- rubidium manganese chromium sulfide RbMn₃Cr₂S₈ (C2/m): SevenNet-l3i5 (machine-learned potential) cell volume 519.4 Å³, number of atoms in the cell 28
- hafnium tin oxide HfSn₂O₆ (Pbcn): r2SCAN+rVV10 cell volume 428.4 Å³, number of formula units Z 4, volume per atom 11.90 Å³
- intermetallic AgPt (P-3m1): DFT (LDA) cell volume (Z = 2) 60.96 Å³
- NaCdHBr2 (Pmmm): MACE-MPA-0 (machine-learned potential) cell volume 114.8 Å³, number of atoms in the cell 5
- cadmium ferrite (I4₁/amd): MACE-MPA-0 (machine-learned potential) (remark: doubtful) cell volume 347.3 Å³, number of formula units Z 4
- HfGeTe (P4/nmm): r2SCAN+rVV10 cell volume 127.0 Å³, number of formula units Z 2
- sodium palladium oxide NaPd₃O₄ (Pm-3n): DFT-r2SCAN cell volume 181.9 Å³, number of atoms in the cell 16
- Sc₆MgB₈N₃ (P-3m1): DFT-r2SCAN cell volume (18 atoms) 187.4 Å³